DFT results

We ran r2SCAN+rVV10 on Ce₆CoBr₁₀ (P1̄, no. 2) and found that its calculated energy gap is 0.23 eV.
When KTlAgF6 (C2) is calculated with HSE, the calculated energy gap is 3.04 eV.